{"compound": "interface between WSi2 and ZnO(000-1)", "method": "DFT-r2SCAN", "interfacial energy per unit area (γ_int) [J/m2]": -0.58}
{"compound": "interface between MgCu2 and ZnS(110)", "method": "DFT-r2SCAN", "interfacial energy per unit area (γ_int) [J/m2]": -0.34}
{"compound": "interface between Ti3AlC2 and ZnO(0001)", "method": "DFT-r2SCAN", "interfacial energy per unit area (γ_int) [J/m2]": -3.45}
{"compound": "ScIr2 on GaP(001)", "method": "DFT-r2SCAN", "interfacial energy per unit area (γ_int) [J/m2]": 0.20}
{"compound": "interface between IrSn2 and α-Ga2O3(0001)", "method": "DFT-r2SCAN", "interfacial energy per unit area (γ_int) [J/m2]": 1.31}
{"compound": "interface between VPt3 and β-Ga2O3(-201)", "method": "DFT-r2SCAN", "interfacial energy per unit area (γ_int) [J/m2]": 1.40}
{"compound": "interface between Y3Au2 and InGaP2(001)", "method": "DFT-r2SCAN", "interfacial energy per unit area (γ_int) [J/m2]": -1.39}
{"compound": "interface between Sb and Cd2SeTe(110)", "method": "DFT-r2SCAN", "interfacial energy per unit area (γ_int) [J/m2]": 0.55}
{"compound": "interface between Au2Bi and GaAs(110)", "method": "DFT-r2SCAN", "interfacial energy per unit area (γ_int) [J/m2]": 0.64}
{"compound": "interface between VPd2 and AlN(10-10)", "method": "DFT-r2SCAN", "interfacial energy per unit area (γ_int) [J/m2]": 2.36}
{"compound": "TiGe2 on InAs(001)", "method": "DFT-r2SCAN", "interfacial energy per unit area (γ_int) [J/m2]": 0.885}
{"compound": "interface between Li and β-Ga2O3(001)", "method": "DFT-r2SCAN", "interfacial energy per unit area (γ_int) [J/m2]": -4.99}
{"compound": "interface between IrGe and β-Ga2O3(-201)", "method": "DFT-r2SCAN", "interfacial energy per unit area (γ_int) [J/m2]": 1.65}
{"compound": "interface between Cr3Si and InGaP2(110)", "method": "DFT-r2SCAN", "interfacial energy per unit area (γ_int) [J/m2]": 1.67}
{"compound": "interface between ErAs and Si(111)", "method": "DFT-r2SCAN", "interfacial energy per unit area (γ_int) [J/m2]": 0.24}
{"compound": "YCu5 on ZnO(10-10)", "method": "DFT-r2SCAN", "interfacial energy per unit area (γ_int) [J/m2]": -0.79}
{"compound": "interface between Cr and Si(110)", "method": "DFT-r2SCAN", "interfacial energy per unit area (γ_int) [J/m2]": 1.26}
{"compound": "CoGa on AlN(0001)", "method": "DFT-r2SCAN", "interfacial energy per unit area (γ_int) [J/m2]": 1.61}
{"compound": "interface between CuGa2 and CdS(0001)", "method": "DFT-r2SCAN", "interfacial energy per unit area (γ_int) [J/m2]": 0.39}
{"compound": "interface between TiNi2Ga and c-BN(001)", "method": "DFT-r2SCAN", "interfacial energy per unit area (γ_int) [J/m2]": 4.02}
{"compound": "Hf3Si2 on Si(001), with segregated Ga", "method": "DFT-r2SCAN", "interfacial energy per unit area (γ_int) [J/m2]": 1.05}
{"compound": "interface between NbB and ZnO(10-10)", "method": "DFT-r2SCAN", "interfacial energy per unit area (γ_int) [J/m2]": 0.73}
{"compound": "interface between YIn and Ge(110)", "method": "DFT-r2SCAN", "interfacial energy per unit area (γ_int) [J/m2]": -0.77}
{"compound": "interface between NiSi and SiGe(110)", "method": "DFT-r2SCAN", "interfacial energy per unit area (γ_int) [J/m2]": 1.34}
{"compound": "AuIn2 on In2AsP(110)", "method": "DFT-r2SCAN", "interfacial energy per unit area (γ_int) [J/m2]": 0.66}
{"compound": "interface between TaSi2 and Si(111), with interfacial Ca", "method": "DFT-r2SCAN", "interfacial energy per unit area (γ_int) [J/m2]": 1.50}
{"compound": "interface between Mo and AlN(000-1)", "method": "DFT-r2SCAN", "interfacial energy per unit area (γ_int) [J/m2]": 2.92}
{"compound": "interface between Ta2B and InP(110)", "method": "DFT-r2SCAN", "interfacial energy per unit area (γ_int) [J/m2]": 1.19}
{"compound": "interface between PdZn and β-Ga2O3(100)", "method": "DFT-r2SCAN", "interfacial energy per unit area (γ_int) [J/m2]": 1.44}
{"compound": "interface between NiAs2 and β-Ga2O3(-201)", "method": "DFT-r2SCAN", "interfacial energy per unit area (γ_int) [J/m2]": 1.94}
{"compound": "interface between ScCu2Ga and AlN(0001)", "method": "DFT-r2SCAN", "interfacial energy per unit area (γ_int) [J/m2]": 1.26}
{"compound": "ZrGa on CdSe(0001)", "method": "DFT-r2SCAN", "interfacial energy per unit area (γ_int) [J/m2]": -0.95}